Crystal, Symmetry, System, Functional, Minimum optical phonon frequency ω_min at the Γ point (imaginary modes negative) [cm-1]
rhombohedral PbGa₂BaO₆, R-3, -, r²SCAN, 68.67
orthorhombic PbTi₂, Cmcm, -, GGA-PBEsol, 64.72
hexagonal NiCuTa, P6₃/mmc, -, HISS, -66.60
monoclinic ZnN₆, P2₁/c, "+1.5% biaxial strain parallel to (100), zero out-of-plane strain", r2SCAN+D3(BJ), 28.96
tetragonal Sn₂YCa, P4/mmm, -, MACE-MPA-0 (machine-learned potential), 53.16
orthorhombic CuPtLa₂, Amm2, (100)-plane biaxial strain: -3.6%, r²SCAN, 68.66
trigonal VZr₂S₂Se₄, P3m1, -, r2SCAN+D3(BJ), -197.0
Ag2CuSbTe4, I-42m, -1% uniaxial strain along [100], r²SCAN, 36.56